Li2MnUSe4 [P2/m]
functional: r2SCAN
cell volume: 176.3 Å³
number of formula units Z: 1

PbHo5Te5 [C2/m]
functional: r2SCAN+rVV10
volume of the unit cell (22 atoms): 680.5 Å³
volume per atom: 30.93 Å³

LaNi4Ga2Al [R-3m]
functional: r2SCAN
volume of the conventional unit cell (hexagonal axes, 24 atoms): 359.6 Å³

SnGeSSe [R3m]
functional: LDA
remark: doubtful: it relaxed to a cell whose proportions differ from the given one's by over 8%
unit-cell volume (hexagonal axes, 12 atoms): 264.9 Å³
volume per atom: 22.08 Å³

NbW2MoB4 [Amm2]
functional: PBEsol
cell volume V: 167.1 Å³
number of atoms in the cell: 16

Sc4Ru [R-3m]
functional: SevenNet-0 (machine-learned potential)
unit cell volume (hexagonal axes): 316.9 Å³
number of atoms in the cell: 15

scheelite-type strontium chromate(VI)
functional: r2SCAN
cell volume (24 atoms): 331.8 Å³

Mg2Cd2ZnTe5 [R3m]
functional: PET-OMAD-S (machine-learned potential)
conventional cell volume (hexagonal axes, 30 atoms): 978.1 Å³